DFT results

At the HSE06+SOC level, holes in MgCd2O3 (P-3m1) shows an absolute Seebeck coefficient S(T = 900 K) at doping level N = 1e+18 cm⁻³ of 879 μV/K, an absolute Seebeck coefficient S(T = 900 K) at doping level N = 1e+19 cm⁻³ of 681 μV/K, an absolute Seebeck coefficient S(T = 900 K) at doping level N = 1e+20 cm⁻³ of 483 μV/K and an absolute Seebeck coefficient S(T = 900 K) at doping level N = 1e+21 cm⁻³ of 285 μV/K.

At the HSE06+SOC level, holes in InOBr (Pmmn) shows an absolute Seebeck coefficient S(T = 900 K) at doping level N = 1e+18 cm⁻³ of 772 μV/K, an absolute Seebeck coefficient S(T = 900 K) at doping level N = 1e+19 cm⁻³ of 574 μV/K, an absolute Seebeck coefficient S(T = 900 K) at doping level N = 1e+20 cm⁻³ of 377 μV/K and an absolute Seebeck coefficient S(T = 900 K) at doping level N = 1e+21 cm⁻³ of 194 μV/K.

At the HSE06+SOC level, holes in ZnScF5 (C2/c) shows an absolute Seebeck coefficient S(T = 900 K) at doping level N = 1e+18 cm⁻³ of 791 μV/K, an absolute Seebeck coefficient S(T = 900 K) at doping level N = 1e+19 cm⁻³ of 593 μV/K, an absolute Seebeck coefficient S(T = 900 K) at doping level N = 1e+20 cm⁻³ of 395 μV/K and an absolute Seebeck coefficient S(T = 900 K) at doping level N = 1e+21 cm⁻³ of 199 μV/K.

At the r2SCAN+SOC level, holes in SrCa5Se6 (C2/m) shows an absolute Seebeck coefficient S(T = 900 K) at doping level N = 1e+18 cm⁻³ of 643 μV/K, an absolute Seebeck coefficient S(T = 900 K) at doping level N = 1e+19 cm⁻³ of 445 μV/K, an absolute Seebeck coefficient S(T = 900 K) at doping level N = 1e+20 cm⁻³ of 254 μV/K and an absolute Seebeck coefficient S(T = 900 K) at doping level N = 1e+21 cm⁻³ of 105 μV/K.